First-principles data

With r²SCAN+rVV10, we obtain for trigonal Ti<sub>6</sub>O(0001)/cubic AlSb(111)B a shortest nearest-neighbor distance across the interface of 2.75 Å and an interface dipole barrier of -0.581 eV.
Calculations on V<sub>3</sub>FeAs<sub>4</sub> [Pm] with r2SCAN yield a (ρλ)_max (worst transport axis) of 118 ×10⁻¹⁶ Ω m².
Calculations on Cs2UI4Br2 [P-1] with r²SCAN+U yield a density of states effective mass for electrons of 10 m_e, a conduction-band effective DOS at 300 K of 8.5e+20 cm⁻³, an energy separation to the next conduction band of the same spin of 0.25 eV, a separation between the spin-up and spin-down conduction band minima of 1.07 eV, an effective mass of a hole (m*<sub>h</sub>) of 3.3 m_e and a valence-band density-of-states effective mass of 2.1 m_e.
With r²SCAN+rVV10, we obtain for P63/mmc Hf2S(0001) on Fm-3m Mg2Ge(111) (remark: this method failed a lab check: work of separation) a work of separation of 1.82 J/m^2.
With PBEsol, we obtain for Li<sub>2</sub>SeO<sub>4</sub> [P4<sub>1</sub>22] a Voigt–Reuss–Hill shear modulus of 45.87 GPa, a Hill-averaged Young's modulus of 115.9 GPa, an elastic tensor component C<sub>11</sub> of 150.8 GPa, an elastic tensor component C<sub>12</sub> of 38.58 GPa, an elastic tensor component C<sub>13</sub> of 61.09 GPa and an elastic tensor component C<sub>33</sub> of 113.0 GPa.
With r2SCAN, we obtain for TaRhAl2 [P4/mmm] a rigidity modulus of 100 GPa, an elastic modulus (E) of 254 GPa, a transverse contraction ratio of 0.27, a mass per unit volume of 9.45 g/cm^3, a bulk modulus under hydrostatic loading of 186 GPa and a universal anisotropy factor A<sub>U</sub> of 0.70.
Calculations on Th<sub>2</sub>SbON [I-4m2] with r²SCAN shifted to the HSE06 gap yield a calculated absorption edge offset above E<sub>g</sub> of 0.06 eV, a direct absorption edge (α = 10 μm⁻¹) of 1.27 eV, a direct optical absorption coefficient α at λ = 589 nm of 11 per μm and a limiting efficiency of a 0.5-micrometre-thick solar cell based on the direct absorption spectrum of 29.5 %.
Calculations on Nb14WIn [P4/mmm] with r2SCAN yield a plasma frequency of 4.85 eV, a r.m.s. Fermi speed of 3.73 ×10⁵ m/s, a λ × ρ<sub>0</sub> of 8.68 ×10⁻¹⁶ Ω m², a plasma frequency along the direction where it is lowest of 4.80 eV, a maximum plasma energy ħω_p of 4.95 eV and a best-axis ρλ of 8.20 ×10⁻¹⁶ Ω m².
With r2SCAN, we obtain for Ni3Si [I4/mmm] a (ρλ)_ab of 12.52 10⁻¹⁶ Ω m², a ρ<sub>0λ</sub> along c of 5.212 10⁻¹⁶ Ω m² and an energy difference ΔE with respect to the Pm-3m phase of 46.56 meV atom⁻¹.
Calculations on HfPdAl<sub>2</sub> [P4/mmm] with r2SCAN yield a plasma frequency of 4.85 eV, a r.m.s. Fermi speed of 7.32 ×10⁵ m/s, a λ × ρ<sub>0</sub> of 15.9 ×10⁻¹⁶ Ω m², a plasma frequency along the direction where it is lowest of 4.75 eV, a maximum plasma energy ħω_p of 5.06 eV and a best-axis ρλ of 15.8 ×10⁻¹⁶ Ω m².
With r2SCAN, we obtain for Mg2Ni2Sn [P4/mbm] a calculated E<sub>g</sub> of 0.00 eV.
With r²SCAN+SOC, we obtain for CB electrons in Bi<sub>6</sub>TeO<sub>12</sub> [R-3] a peak relaxation-time-normalized power factor at 300 K of 16 ×10¹⁰ W/(m K² s), a peak relaxation-time-normalized power factor at 600 K of 25 ×10¹⁰ W/(m K² s) and a peak relaxation-time-normalized power factor at 900 K of 29 ×10¹⁰ W/(m K² s).
Calculations on interstitial P (P<sub>i</sub>) in Na<sub>4</sub>HgP<sub>2</sub> [R-3m] (growth conditions most conducive to defect formation) with r²SCAN+rVV10 with HSE06 band edges yield a defect formation energy of the +3 charge state for E<sub>F</sub> at the valence band edge of 1.47 eV, a defect formation energy of the +2 charge state for E<sub>F</sub> at the valence band edge of 0.96 eV and a defect formation energy of the +1 charge state for E<sub>F</sub> at the valence band edge of 0.91 eV.
With r²SCAN+rVV10, we obtain for Fm-3m SrF2(111) on I4/mmm WSi2(110) (remark: this method missed its lab check) an out-of-plane optical permittivity ε<sub>∞</sub>,⊥ of the film of 2.18.
Calculations on NaBeF3 [C2/c] with r2SCAN yield a mean net atomic charge of Na from Bader analysis of 0.91 e, a mean net atomic charge of Be from Bader analysis of 1.78 e and a mean net atomic charge of F from Bader analysis of -0.90 e.
Calculations on the (10-14) surface of SrCaSeS [R3m] (ending in SrCaSeS over SrCaSeS, from the bulk band edges) with HSE06 yield a CBM depth below vacuum of 1.97 eV.
Calculations on the (101) surface of SbAsS3 [Pnma] (ending in S over S, from the bulk band edges) with r²SCAN+rVV10 yield a surface ionization potential (IP) of 5.98 eV.
With r²SCAN+U, we obtain for YScCr<sub>2</sub>O<sub>6</sub> [R3] a rigidity modulus of 89.5 GPa, an elastic modulus (E) of 231 GPa, a transverse contraction ratio of 0.29, a mass per unit volume of 5.07 g/cm^3, a bulk modulus under hydrostatic loading of 173 GPa and a universal anisotropy factor A<sub>U</sub> of 0.37.
Calculations on Mn3Si [Pm-3n] with LDA yield a density of states within about 0.2 eV of the Fermi energy of 1.538 states/eV per atom, an electron spin polarization in an energy window around E<sub>F</sub> of 16.75 % and a maximum atom-resolved spin moment of 0.326 μ_B. Experiment gives Mn3Si (DO3, Fm-3m) an ordered moment of 0.19 μB (for Mn, A,C site).
With the RPA on formation and cohesion (on r²SCAN's orbitals), we obtain for In3O4 [Fd-3m] a RPA atomization energy per atom of 4.10 eV/atom.
With r²SCAN+rVV10, we obtain for BaSrMgSb<sub>2</sub> [Cmc2<sub>1</sub>] (at a temperature of 600 K) a median heat-carrier MFP of 10 nm, a median speed of heat-carrying phonons of 1.7 km/s and a median lifetime of heat-carrying phonons of 5.7 ps.
With PBEsol+DMFT, we obtain for Mn<sub>5</sub>CuGe<sub>2</sub> [Amm2] (-2% [010] uniaxial strain) a calculated E<sub>g</sub> of 0.00 eV.
Calculations on NbNi<sub>4</sub>Ag [F-43m] with r2SCAN yield an average atomic basin volume of niobium from Bader analysis of 13.3 Å3, an average atomic basin volume of nickel from Bader analysis of 11.4 Å3 and an average atomic basin volume of silver from Bader analysis of 15.5 Å3.
With PBEsol, we obtain for Mg3WP3 [Cmcm] a lowest optical phonon frequency at Γ (imaginary shown as negative) of -32.78 cm^-1.
Calculations on Cs<sub>3</sub>OBr [P6<sub>3</sub>/mmc] with r²SCAN+rVV10 yield a nearest-neighbour Cs–O distance of 2.78 Å and a nearest-neighbour Cs–Br distance of 3.86 Å.
Calculations on the Na<sub>3</sub>SbO<sub>4</sub>(010) surface [P2/c] (Na-terminated, with Na and 2 O beneath) with r2SCAN yield a surface energy of 0.71 J/m^2.
Calculations on an In vacancy (VIn) in RbIn<sub>5</sub>S<sub>8</sub> [C2/m] (4i site at (0.15, 0, 0.42), under the growth conditions most favorable for the defect) with r²SCAN with HSE06 band edges (remark: further charges may be stable) yield a formation energy with the Fermi level at midgap of 1.51 eV.
Calculations on MgCoO<sub>2</sub> [P2<sub>1</sub>/m] with r²SCAN+U yield a single-crystal elastic constant C11 of 334 GPa, a single-crystal elastic constant C12 of 104 GPa, a single-crystal elastic constant C13 of 106 GPa, a single-crystal elastic constant C22 of 317 GPa, a single-crystal elastic constant C23 of 111 GPa and a single-crystal elastic constant C33 of 318 GPa.
With BEEF-vdW, on RPBE's structures, we obtain for the ScVB<sub>4</sub>(0001) surface [P6/mmm] an E<sub>ads</sub>(O) from BEEF-vdW of -3.19 eV.
Calculations on Sc<sub>2</sub>GaO<sub>4</sub> [C2/m] with PET-MAD, harmonic, on a structure that the potential relaxed and DFT didn't yield a lowest zone-center optical phonon frequency (MLIP, imaginary shown as negative) of 84 cm^-1, a MLIP highest zone-center phonon frequency without the non-analytical correction of 695 cm^-1, a lowest cell-doubling zone-boundary phonon frequency (MLIP, imaginary modes shown as negative) of 15 cm^-1, a largest imaginary phonon frequency from a machine-learning potential (given as negative, 0 if none) of 0 cm^-1, an upper limit of the phonon spectrum predicted by an ML potential of 745 cm^-1 and a ⟨ω<sub>ph</sub>⟩ (ML potential) of 356 cm^-1.
With r2SCAN, we obtain for the random-alloy phase of NbN<sub>0.5</sub>S<sub>0.5</sub> [P-6m2] a ΔH<sub>mix</sub> of 211.1 meV atom⁻¹, a solid-solution interaction parameter W of 1.688 eV per shared site, a mass per unit volume of 7.24 g/cm^3 and an excess volume relative to Vegard's law of 1.5 %.
With r2SCAN, we obtain for Sc<sub>2</sub>Ir<sub>3</sub>Ga [P6<sub>3</sub>/mmc] a reflectance dip wavelength of 560 nm and a reflectivity at the dip of 49 %.